formula & symmetry & method & result \\
\hline
trigonal Ta$_2$Sr$_4$O$_9$ & P-3c1 & DFT-r2SCAN & shortest Ta–O bond length 1.92 angstrom; shortest Sr–O bond length 2.39 angstrom \\
cubic Cd$_{13}$Cs & Fm-3c & DFT-r2SCAN & NN Cd–Cd separation 2.90 angstrom; shortest Cs–Cd bond length 4.04 angstrom \\
orthorhombic CrCoF$_5$ & Immm & r2SCAN+U & shortest Cr–F bond length 1.85 angstrom; shortest Co–F bond length 1.92 angstrom \\
hexagonal Ta$_3$TiB$_8$ & P6/mmm & DFT-r2SCAN & NN B–B separation 1.78 angstrom; shortest Ti–B bond length 2.38 angstrom; shortest Ta–B bond length 2.42 angstrom \\
Y2RhSi & Amm2 & DFT-r2SCAN & shortest Rh–Si bond length 2.50 angstrom; shortest Y–Rh bond length 2.96 angstrom; shortest Y–Si bond length 2.98 angstrom \\
tetragonal K$_3$RbO$_2$ & P-4m2 & DFT-r2SCAN & shortest K–O bond length 2.78 angstrom; shortest Rb–O bond length 2.83 angstrom \\
monoclinic Zn$_2$Rb$_2$TeO$_6$ & C2/m & DFT-r2SCAN & shortest Te–O bond length 1.95 angstrom; shortest Zn–O bond length 2.12 angstrom; shortest Rb–O bond length 2.80 angstrom \\
monoclinic CuYS$_2$ & P2/m & DFT-r2SCAN & shortest Cu–S bond length 2.31 angstrom; shortest Y–S bond length 2.72 angstrom \\
cubic Zn$_4$CaSr & F-43m & DFT-r2SCAN & NN Zn–Zn separation 2.80 angstrom; shortest Ca–Zn bond length 3.29 angstrom; shortest Sr–Zn bond length 3.30 angstrom \\
Mn-cordierite (Al$_4$Mn$_2$Si$_5$O$_{18}$) & - & r2SCAN+U & shortest Si–O bond length 1.58 angstrom; shortest Al–O bond length 1.71 angstrom; shortest Mn–O bond length 2.20 angstrom \\
monoclinic C$_4$H$_{12}$N$_{14}$O$_2$ & P2$_1$/c & r2SCAN+rVV10 & shortest H–N bond length 1.01 angstrom; shortest O–N bond length 1.28 angstrom; NN N–N separation 1.31 angstrom; shortest C–N bond length 1.33 angstrom \\
trigonal NbTa$_4$Ti & P-3m1 & DFT-r2SCAN & NN Ta–Ta separation 2.82 angstrom; shortest Ti–Ta bond length 2.83 angstrom; shortest Ta–Nb bond length 2.85 angstrom \\
ZrNiZn & P-62m & DFT-r2SCAN & shortest Ni–Zn bond length 2.45 angstrom; shortest Zr–Ni bond length 2.69 angstrom \\
Yb4Ni6Al23 & C2/m & DFT-r2SCAN & shortest Ni–Al bond length 2.33 angstrom; NN Al–Al separation 2.59 angstrom; shortest Yb–Al bond length 2.98 angstrom \\
C16H12N4S2 & P-1 & r2SCAN+rVV10 & shortest H–N bond length 1.02 angstrom; shortest C–H bond length 1.08 angstrom; shortest C–N bond length 1.31 angstrom; NN C–C separation 1.36 angstrom; shortest C–S bond length 1.68 angstrom \\
W2CrAl & Immm & DFT-r2SCAN & shortest W–Cr bond length 2.61 angstrom; shortest Cr–Al bond length 2.67 angstrom \\